First-principles data

Ca3Pd2Sb4 (space group C2/m)
functional: r²SCAN+rVV10
unscreened plasma energy of free electrons: 2.90 eV
least unscreened plasma energy over polarisations: 1.92 eV
lowest plasmon: 13.86 eV
plasmonic quality −ε1/ε2 at 633 nm: 0.12
sunlight absorbed by an opaque piece: 52 %
daylight through a 10 nm film: 35 %

Y<sub>2</sub>RuSi<sub>2</sub> (space group P4/mbm)
functional: DFT (r2SCAN)
unscreened plasma energy of free electrons: 3.24 eV
least unscreened plasma energy over polarisations: 2.58 eV
lowest plasmon: 16.85 eV
sunlight absorbed by an opaque piece: 50 %
daylight through a 10 nm film: 26 %
width of hyperbolic range: 0.00 eV

SrPt<sub>2</sub>GaGe (space group P4/nmm)
functional: DFT (r2SCAN)
unscreened plasma energy of free electrons: 4.63 eV
least unscreened plasma energy over polarisations: 2.78 eV
lowest plasmon: 12.80 eV
plasmonic quality −ε1/ε2 at 633 nm: 0.77
sunlight absorbed by an opaque piece: 33 %
daylight through a 10 nm film: 35 %

Sc<sub>2</sub>MgIn<sub>2</sub> (space group P4/mbm)
functional: DFT (r2SCAN)
unscreened plasma energy of free electrons: 3.30 eV
least unscreened plasma energy over polarisations: 3.05 eV
lowest plasmon: 12.48 eV
plasmonic quality −ε1/ε2 at 633 nm: 0.48
sunlight absorbed by an opaque piece: 43 %
daylight through a 10 nm film: 39 %